{"formula": "cubic KPN2", "sg": "Fd-3m", "xc": "LDA", "me* [m0]": 0.48}
{"formula": "Rh4ZnAl3", "sg": "Pmmm", "xc": "r²SCAN", "ωp [eV]": 4.50, "RMS Fermi velocity [×10⁵ m/s]": 7.43, "bulk resistivity × electron mean free path [×10⁻¹⁶ Ω m²]": 21.2, "smallest principal plasma frequency [eV]": 4.30, "max. plasma freq. [eV]": 4.68, "ρ × λ (best axis) [×10⁻¹⁶ Ω m²]": 18.7}
{"formula": "β-Ga2O3", "case": "Co in an interstitial position (Co_{i}), at the allowed chemical potentials that minimize its formation energy", "xc": "r²SCAN with HSE06 band edges", "remark": "further charges may be stable", "defect formation energy ΔHD,q (q = +4, EF = EV) [eV]": -4.73, "defect formation energy ΔHD,q (q = +3, EF = EV) [eV]": -3.92, "defect formation energy ΔHD,q (q = +1, EF = EV) [eV]": 0.33, "defect formation energy ΔHD,q (q = 0, EF = EV) [eV]": 4.37, "defect formation energy ΔHD,q (q = -1, EF = EV) [eV]": 8.96}
{"formula": "rhombohedral SrCa2Mg2In2", "sg": "R-3m", "xc": "r²SCAN", "average QTAIM charge of Sr [e]": 1.33, "average QTAIM charge of Ca [e]": 1.26, "average QTAIM charge of Mg [e]": 1.10, "average QTAIM charge of In [e]": -3.02}
{"formula": "monoclinic Mg4SnSe6", "sg": "Cc", "case": "Se on the Sn site (SeSn), at the allowed chemical potentials that minimize its formation energy", "xc": "r²SCAN+rVV10 with HSE06 band edges", "defect formation energy ΔHD,q (q = +2, EF = EV) [eV]": -0.91, "defect formation energy ΔHD,q (q = +1, EF = EV) [eV]": 0.33, "defect formation energy ΔHD,q (q = 0, EF = EV) [eV]": 1.36, "defect formation energy ΔHD,q (q = -1, EF = EV) [eV]": 3.31, "defect formation energy ΔHD,q (q = -2, EF = EV) [eV]": 5.26}
{"formula": "rhombohedral Rb3Co2Br8", "sg": "R-3m", "xc": "HSE", "theoretical energy band gap [eV]": 0.00}
{"formula": "triclinic CaGa2(SeO3)4", "sg": "P-1", "xc": "r²SCAN shifted to the HSE06 gap", "refractive index at 589 nm in a direction 23° from the b axis": 1.84, "589 nm refractive index for polarization 18° off the c-axis": 1.94, "refractive index at 589 nm for light polarized at 7° to a": 1.97}
{"formula": "tetragonal MgZrAg2", "sg": "P4/mmm", "xc": "r²SCAN", "principal component of the electric field gradient at the magnesium site [×10²¹ V/m²]": 0.13, "EFG asymmetry parameter η at the Mg site": 0.00, "Mg NQCC (absolute value) [MHz]": 0.611, "maximum magnesium nuclear quadrupole resonance (NQR) frequency [MHz]": 0.183, "principal component of the electric field gradient at the zirconium site [×10²¹ V/m²]": 1.87, "EFG asymmetry parameter η at the Zr site": 0.03}
{"formula": "orthorhombic BiMn(AsO4)2", "sg": "Imm2", "case": "(011) surface, Mn termination above 2 O and, on the other side, Bi termination above 2 O", "xc": "r²SCAN", "mean specific surface energy [J m⁻²]": 0.29, "mean direction-averaged surface stress (tensile positive) [N/m]": 0.9}
{"formula": "tetragonal Na2GdYO4", "sg": "I-4m2", "xc": "r²SCAN", "volume [A^3/atom]": 13.8}
{"formula": "orthorhombic Li2AgIBr2", "sg": "Cmc2_1", "xc": "r²SCAN+rVV10", "me* [m0]": 0.38}
{"formula": "tetragonal Sc3MgRu2", "sg": "P4/mmm", "case": "neutral Mg vacancy (VMg), under magnesium-rich conditions", "xc": "r²SCAN", "unrelaxed formation energy E_f [eV]": 1.26, "ΔM_tot [Bohr magnetons]": 0.0}
{"formula": "monoclinic Zr4Ga2BC", "sg": "P2/m", "xc": "mBEEF", "average DOS within approximately ±0.4 eV of the Fermi level [states/eV per atom]": 0.463}
{"formula": "tetragonal CuAl3As2Se2", "sg": "P-4m2", "xc": "HSE", "volume [A^3/atom]": 22.4}
{"formula": "CaIn2Se4", "sg": "Cccm", "xc": "HSE", "Nv*K* for holes (HSE06)": 2.0, "minimum effective mass of holes over all directions at the HSE06 level [m0]": 0.43, "HSE06 hole effective mass along the heaviest direction [m0]": 1.02, "minimum same-k energy spacing between the topmost valence band and the next near the valence band maximum in HSE06 [eV]": 0.00, "assured p-type complexity factor at the HSE06 level": 1.9, "assured hole DOS mass mdh calculated with the HSE06 hybrid functional [m0]": 1.05}
{"formula": "benitoite-type BaTiGe3O9", "xc": "r²SCAN", "distance to the convex hull [meV/atom]": 19, "energy of cohesion [eV/atom]": 5.54, "D_calc [g/cm³]": 4.42}
{"formula": "tetragonal CdZnIn4Sn2As8", "sg": "P-42m", "xc": "rev-vdW-DF2", "net magnetization [μB per atom]": 0.00}
{"formula": "Sr2Pd5As4", "sg": "Fmmm", "xc": "r²SCAN", "product of resistivity and electron mean free path along the least favourable axis [×10⁻¹⁶ Ω m²]": 31.1}
{"formula": "monoclinic Li4Zr3O8", "sg": "P2/c", "case": "(101) surface", "xc": "r²SCAN", "γ_surf [J m⁻²]": 1.06}
{"formula": "triclinic C11H16ClNO2", "sg": "P-1", "xc": "r²SCAN+rVV10", "average QTAIM charge of C [e]": 0.26, "average QTAIM charge of H [e]": 0.11, "average QTAIM charge of O [e]": -1.23, "average QTAIM charge of N [e]": -1.32, "average QTAIM charge of Cl [e]": -0.77}
{"formula": "Ca2P2S6", "sg": "P21/c", "case": "Br on S's site, site 4e at 0.38 0.01 0.76", "xc": "r²SCAN with HSE06 band edges", "number of unpaired electrons (q = +1)": 0.00, "number of unpaired electrons (q = 0)": 1, "number of unpaired electrons (q = -1)": 0.00}
{"formula": "vacancy-ordered double perovskite Cs2TeBr6", "sg": "Fm-3m", "xc": "r²SCAN", "νH": 0.261, "aggregate compressional wave velocity VP [km/s]": 2.171, "speed of sound (shear waves, polycrystal) [km/s]": 1.234, "θD^el [K]": 121.9}
{"formula": "ferroelectric SrBi2Nb2O9", "case": "holes in the valence band", "xc": "r²SCAN + spin-orbit coupling", "peak thermoelectric power factor per relaxation time at room temperature [×10¹⁰ W/(m K² s)]": 15, "peak thermoelectric power factor per relaxation time at 600 K [×10¹⁰ W/(m K² s)]": 22, "peak thermoelectric power factor per relaxation time at 900 K [×10¹⁰ W/(m K² s)]": 24}
{"formula": "trigonal CuAg2In2", "sg": "P-3m1", "xc": "BLYP", "remark": "doubtful: it includes the strain energy of another functional's geometry", "formation energy from the elements [eV/atom]": 0.12}